Calculated properties

r2SCAN predicts that PbMnF6 in R-3 has a heat of formation of -2.68 eV atom⁻¹. r2SCAN gives SrLa2In3 in P4/mmm an unscreened Drude plasma energy of 3.42 eV, a minimum unscreened plasma energy over polarizations of 2.92 eV, a lowest plasmon energy of 10.21 eV, a plasmonic quality factor −ε1/ε2 at 633 nm of 0.33, a solar absorptance of an opaque sample of 39 % and a visible light transmission (VLT) through a 10 nm film of 24 %.